Computed values

compound & space group & functional & cell volume [Å³] & number of formula units Z \\
\hline
Al₂Ir₃Sc & P4/mmm & PET-MAD-S 1.6 (machine-learned potential) & 87.22 & 1 \\